r2SCAN meta-GGA run on V3Cr4Mn in No. 123 finished: E_hull = 49 meV/atom, cohesive energy = 3.91 eV atom⁻¹, D(EF) = 0.66 per eV per atom, γ_bare = 12.40 mJ/(mol K²), crystal density = 6.66 g/cm^3